Simulation summary

GGA-PBEsol run on SrCaWO5 [P1, no. 1] finished: unit cell volume (Z = 1) = 127.1 Å³
SevenNet-l3i5 (machine-learned potential) run on D024 TiPd3 finished: conventional cell volume = 242.6 Å³, number of formula units Z = 4
r²SCAN run on LuCoIn5 [P4/mmm, no. 123] finished: cell volume = 150.4 Å³, number of atoms in the cell = 7
r2SCAN+rVV10 run on Rb2BaThSe4 [P2/m, no. 10] finished: unit-cell volume = 281.2 Å³, number of atoms in the cell = 8, volume per atom = 35.15 Å³